Computed values

With r²SCAN, we obtain for NaV2AsO8 (#12) a VB1–VB2 splitting of 0.33 eV.